First-principles data

Co₂BiF₉ (space group P321) by optB88-vdW (remark: another spin order may be lower) => net moment per formula unit 7.15 μB
Ba3Mn2O8 (space group R-3m) by HSE06 (remark: other calculations of this phase find no net moment) => magnetic moment per formula unit 4.00 μB